We ran PBEsol, harmonic on orthorhombic OsSbAs in Pmn2₁ and found that its ω_upper/ω_lower for the first phonon band gap (PBEsol, 1 if none) is 1.03, its zero-point vibrational energy calculated with PBEsol is 32.5 meV per atom and its vibrational entropy at 298 K (PBEsol) is 95.1 J/(mol K).

When tetragonal LiLaSbAs in P4/nmm is calculated with PBEsol, harmonic, the ω_upper/ω_lower for the first phonon band gap (PBEsol, 1 if none) is 1.83, the zero-point vibrational energy calculated with PBEsol is 32.4 meV per atom and the vibrational entropy at 298 K (PBEsol) is 138.8 J/(mol K).

We ran PBEsol, harmonic on tetragonal LiScHfO₄ in I4̄m2 and found that its ω_upper/ω_lower for the first phonon band gap (PBEsol, 1 if none) is 1, its zero-point vibrational energy calculated with PBEsol is 66.0 meV per atom, its vibrational entropy at 298 K (PBEsol) is 129.5 J/(mol K) and its constant-volume heat capacity at 298 K (PBEsol, harmonic approximation) is 134.4 J/(mol K).

We ran PBEsol, harmonic on monoclinic LiZr₂N₃ in C2/m and found that its ω_upper/ω_lower for the first phonon band gap (PBEsol, 1 if none) is 1, its zero-point vibrational energy calculated with PBEsol is 65.5 meV per atom and its vibrational entropy at 298 K (PBEsol) is 108.6 J/(mol K).

We ran PBEsol, harmonic on monoclinic Hg₃Te₂I₂ in C2 and found that its ω_upper/ω_lower for the first phonon band gap (PBEsol, 1 if none) is 1.1, its zero-point vibrational energy calculated with PBEsol is 13.6 meV per atom and its vibrational entropy at 298 K (PBEsol) is 407.4 J/(mol K).

When orthorhombic Na₃VO₄ in Pmn2₁ is calculated with PBEsol, harmonic, the ω_upper/ω_lower for the first phonon band gap (PBEsol, 1 if none) is 1.2, the zero-point vibrational energy calculated with PBEsol is 61.3 meV per atom, the vibrational entropy at 298 K (PBEsol) is 184.0 J/(mol K) and the constant-volume heat capacity at 298 K (PBEsol, harmonic approximation) is 157.6 J/(mol K). As measured, Na3VO4 (phase not stated) has a standard entropy of 189.6 J/(mol K) (298 K) and a heat capacity of 172.5 J/(mol K) (298 K).

When rhombohedral KAuF₆ in R3̄ (element: K) is calculated with PBEsol, harmonic, the ω_upper/ω_lower for the first phonon band gap (PBEsol, 1 if none) is 1.33, the zero-point vibrational energy calculated with PBEsol is 48.9 meV per atom, the vibrational entropy at 298 K (PBEsol) is 248.8 J/(mol K), the PBEsol potassium phonon band center is 84 cm-1, the potassium mean force constant ⟨F⟩ calculated with PBEsol is 18 N/m and the K RMS thermal displacement per Cartesian direction at 0 K from PBEsol is 0.0761 Å.

We ran PBEsol, harmonic on rhombohedral PrAlO₃ in R3̄c and found that its ω_upper/ω_lower for the first phonon band gap (PBEsol, 1 if none) is 1, its zero-point vibrational energy calculated with PBEsol is 70.1 meV per atom and its vibrational entropy at 298 K (PBEsol) is 89.0 J/(mol K).

We ran PBEsol, harmonic on monoclinic Li₂CdF₄ in C2/m and found that its ω_upper/ω_lower for the first phonon band gap (PBEsol, 1 if none) is 1, its zero-point vibrational energy calculated with PBEsol is 50.3 meV per atom and its vibrational entropy at 298 K (PBEsol) is 175.0 J/(mol K).

We ran PBEsol, harmonic on trigonal YAuSiH in P3̄m1 and found that its ω_upper/ω_lower for the first phonon band gap (PBEsol, 1 if none) is 1.07, its zero-point vibrational energy calculated with PBEsol is 64.3 meV per atom and its vibrational entropy at 298 K (PBEsol) is 107.6 J/(mol K).

We ran PBEsol, harmonic on rhombohedral Ba₂NI in R3̄m (element: Ba) and found that its ω_upper/ω_lower for the first phonon band gap (PBEsol, 1 if none) is 1, its zero-point vibrational energy calculated with PBEsol is 20.7 meV per atom, its vibrational entropy at 298 K (PBEsol) is 181.6 J/(mol K), its constant-volume heat capacity at 298 K (PBEsol, harmonic approximation) is 96.4 J/(mol K), its PBEsol barium phonon band center is 84 cm-1 and its Ba RMS thermal displacement per Cartesian direction at 298 K from PBEsol is 0.116 Å.

When rhombohedral K₄BaBi₂ in R3m (element: Ba) is calculated with PBEsol, harmonic, the ω_upper/ω_lower for the first phonon band gap (PBEsol, 1 if none) is 1, the zero-point vibrational energy calculated with PBEsol is 14.2 meV per atom, the vibrational entropy at 298 K (PBEsol) is 373.1 J/(mol K), the constant-volume heat capacity at 298 K (PBEsol, harmonic approximation) is 172.2 J/(mol K), the PBEsol barium phonon band center is 63 cm-1 and the Ba RMS thermal displacement per Cartesian direction at 298 K from PBEsol is 0.159 Å.

When SrRh2Ge2 in I4/mmm (element: Ge) is calculated with PBEsol, harmonic, the ω_upper/ω_lower for the first phonon band gap (PBEsol, 1 if none) is 1.25, the zero-point vibrational energy calculated with PBEsol is 30.9 meV per atom, the vibrational entropy at 298 K (PBEsol) is 166.5 J/(mol K), the PBEsol germanium phonon band center is 188 cm-1, the germanium mean force constant ⟨F⟩ calculated with PBEsol is 169 N/m and the Ge RMS thermal displacement per Cartesian direction at 0 K from PBEsol is 0.0387 Å.

When PbMgO3 in R3c is calculated with PBEsol, harmonic, the ω_upper/ω_lower for the first phonon band gap (PBEsol, 1 if none) is 1.36, the zero-point vibrational energy calculated with PBEsol is 61.0 meV per atom and the vibrational entropy at 298 K (PBEsol) is 100.0 J/(mol K).

When CsLa2CuTeS3 in Cmcm (element: Cu) is calculated with PBEsol, harmonic, the ω_upper/ω_lower for the first phonon band gap (PBEsol, 1 if none) is 1.04, the zero-point vibrational energy calculated with PBEsol is 26.2 meV per atom, the vibrational entropy at 298 K (PBEsol) is 317.6 J/(mol K), the PBEsol copper phonon band center is 100 cm-1, the copper mean force constant ⟨F⟩ calculated with PBEsol is 46 N/m and the Cu RMS thermal displacement per Cartesian direction at 0 K from PBEsol is 0.0565 Å.

We ran PBEsol, harmonic on hexagonal LuRhGe in P6̄2m and found that its ω_upper/ω_lower for the first phonon band gap (PBEsol, 1 if none) is 1.07, its zero-point vibrational energy calculated with PBEsol is 27.5 meV per atom, its vibrational entropy at 298 K (PBEsol) is 108.9 J/(mol K) and its constant-volume heat capacity at 298 K (PBEsol, harmonic approximation) is 71.4 J/(mol K).

When hexagonal Pd₂Ge is calculated with PBEsol, harmonic, the ω_upper/ω_lower for the first phonon band gap (PBEsol, 1 if none) is 1.1, the zero-point vibrational energy calculated with PBEsol is 27.0 meV per atom and the vibrational entropy at 298 K (PBEsol) is 111.9 J/(mol K).

When orthorhombic MgTcB₄ in Immm is calculated with PBEsol, harmonic, the ω_upper/ω_lower for the first phonon band gap (PBEsol, 1 if none) is 1.14, the zero-point vibrational energy calculated with PBEsol is 96.2 meV per atom, the vibrational entropy at 298 K (PBEsol) is 72.6 J/(mol K) and the constant-volume heat capacity at 298 K (PBEsol, harmonic approximation) is 91.8 J/(mol K).

When hexagonal K₆PdTe₂ in P6̄ is calculated with PBEsol, harmonic, the ω_upper/ω_lower for the first phonon band gap (PBEsol, 1 if none) is 1, the zero-point vibrational energy calculated with PBEsol is 15.4 meV per atom, the vibrational entropy at 298 K (PBEsol) is 456.3 J/(mol K) and the constant-volume heat capacity at 298 K (PBEsol, harmonic approximation) is 221.4 J/(mol K).

When full-Heusler LiPd₂Si is calculated with PBEsol, harmonic, the ω_upper/ω_lower for the first phonon band gap (PBEsol, 1 if none) is 1.51, the zero-point vibrational energy calculated with PBEsol is 43.1 meV per atom and the vibrational entropy at 298 K (PBEsol) is 114.8 J/(mol K).

We ran PBEsol, harmonic on hexagonal ThBeSn in P6₃/mmc (element: Sn) and found that its ω_upper/ω_lower for the first phonon band gap (PBEsol, 1 if none) is 1.13, its zero-point vibrational energy calculated with PBEsol is 39.6 meV per atom, its vibrational entropy at 298 K (PBEsol) is 96.9 J/(mol K), its constant-volume heat capacity at 298 K (PBEsol, harmonic approximation) is 66.3 J/(mol K), its PBEsol tin phonon band center is 139 cm-1 and its Sn RMS thermal displacement per Cartesian direction at 298 K from PBEsol is 0.071 Å.

When KTl in P-62m is calculated with PBEsol, harmonic, the ω_upper/ω_lower for the first phonon band gap (PBEsol, 1 if none) is 1, the zero-point vibrational energy calculated with PBEsol is 11.5 meV per atom, the vibrational entropy at 298 K (PBEsol) is 116.8 J/(mol K) and the constant-volume heat capacity at 298 K (PBEsol, harmonic approximation) is 49.4 J/(mol K).

We ran PBEsol, harmonic on cubic B₂O₃ in I2₁3 and found that its ω_upper/ω_lower for the first phonon band gap (PBEsol, 1 if none) is 2.19, its zero-point vibrational energy calculated with PBEsol is 129.0 meV per atom, its vibrational entropy at 298 K (PBEsol) is 75.0 J/(mol K) and its constant-volume heat capacity at 298 K (PBEsol, harmonic approximation) is 63.5 J/(mol K). As measured, B2O3 (phase not stated) has a standard entropy of 53.97 J/(mol K) (298 K, crystalline) and a heat capacity of 62.59 J/(mol K) (298 K).

When chalcopyrite-type CuPN₂ is calculated with PBEsol, harmonic, the ω_upper/ω_lower for the first phonon band gap (PBEsol, 1 if none) is 1.05, the zero-point vibrational energy calculated with PBEsol is 90.1 meV per atom and the vibrational entropy at 298 K (PBEsol) is 64.0 J/(mol K).

We ran PBEsol, harmonic on cubic HeCs₂PdI₆ in Fm3̄m (element: Cs) and found that its ω_upper/ω_lower for the first phonon band gap (PBEsol, 1 if none) is 1.13, its zero-point vibrational energy calculated with PBEsol is 16.4 meV per atom, its vibrational entropy at 298 K (PBEsol) is 540 J/(mol K), its constant-volume heat capacity at 298 K (PBEsol, harmonic approximation) is 244 J/(mol K), its PBEsol cesium phonon band center is 41 cm-1 and its Cs RMS thermal displacement per Cartesian direction at 298 K from PBEsol is 0.215 Å.

When defect chalcopyrite CdIn₂Te₄ is calculated with PBEsol, harmonic, the ω_upper/ω_lower for the first phonon band gap (PBEsol, 1 if none) is 1.13, the zero-point vibrational energy calculated with PBEsol is 19.0 meV per atom, the vibrational entropy at 298 K (PBEsol) is 329.7 J/(mol K) and the constant-volume heat capacity at 298 K (PBEsol, harmonic approximation) is 170.1 J/(mol K).

We ran PBEsol, harmonic on tetragonal LiBiSb₂ in P4/mmm and found that its ω_upper/ω_lower for the first phonon band gap (PBEsol, 1 if none) is 1.93, its zero-point vibrational energy calculated with PBEsol is 21.9 meV per atom and its vibrational entropy at 298 K (PBEsol) is 181.6 J/(mol K).

We ran PBEsol, harmonic on tetragonal Tl₂SnTe₅ in I4/mcm (element: Tl) and found that its ω_upper/ω_lower for the first phonon band gap (PBEsol, 1 if none) is 1.18, its zero-point vibrational energy calculated with PBEsol is 13.8 meV per atom, its vibrational entropy at 298 K (PBEsol) is 448.0 J/(mol K), its constant-volume heat capacity at 298 K (PBEsol, harmonic approximation) is 196.8 J/(mol K), its PBEsol thallium phonon band center is 36 cm-1 and its Tl RMS thermal displacement per Cartesian direction at 298 K from PBEsol is 0.224 Å.

We ran PBEsol, harmonic on monoclinic KPdI₃ in P2/m and found that its ω_upper/ω_lower for the first phonon band gap (PBEsol, 1 if none) is 1.05, its zero-point vibrational energy calculated with PBEsol is 16.7 meV per atom, its vibrational entropy at 298 K (PBEsol) is 264.5 J/(mol K) and its constant-volume heat capacity at 298 K (PBEsol, harmonic approximation) is 122.0 J/(mol K).

When rocksalt PaN is calculated with PBEsol, harmonic, the ω_upper/ω_lower for the first phonon band gap (PBEsol, 1 if none) is 1.94, the zero-point vibrational energy calculated with PBEsol is 50.4 meV per atom, the vibrational entropy at 298 K (PBEsol) is 49.8 J/(mol K) and the constant-volume heat capacity at 298 K (PBEsol, harmonic approximation) is 42.2 J/(mol K).

We ran PBEsol, harmonic on rhombohedral TlScSe₂ in R3̄m and found that its ω_upper/ω_lower for the first phonon band gap (PBEsol, 1 if none) is 1, its zero-point vibrational energy calculated with PBEsol is 22.5 meV per atom, its vibrational entropy at 298 K (PBEsol) is 172.8 J/(mol K) and its constant-volume heat capacity at 298 K (PBEsol, harmonic approximation) is 96.4 J/(mol K).

We ran PBEsol, harmonic on tetragonal LaFe₂P₄ in I4/mmm and found that its ω_upper/ω_lower for the first phonon band gap (PBEsol, 1 if none) is 1.03, its zero-point vibrational energy calculated with PBEsol is 50.6 meV per atom, its vibrational entropy at 298 K (PBEsol) is 172.2 J/(mol K) and its constant-volume heat capacity at 298 K (PBEsol, harmonic approximation) is 147.7 J/(mol K).